r2SCAN+rVV10 gives C10H11BrO3 in Cc an elastic constant (C44) of 3.7 GPa, an elastic constant (C55) of 9.3 GPa, an elastic constant (C66) of 7.7 GPa, an elastic constant (C15) of -3.8 GPa, an elastic constant (C25) of 0.4 GPa and an elastic constant (C35) of -1.4 GPa.

DFT-r2SCAN predicts that 4H-ZnS in P6_3mc has an elastic constant (C11) of 129 GPa, an elastic constant (C12) of 59.8 GPa, an elastic constant (C13) of 45.2 GPa, an elastic constant (C33) of 149 GPa and an elastic constant (C44) of 30.3 GPa.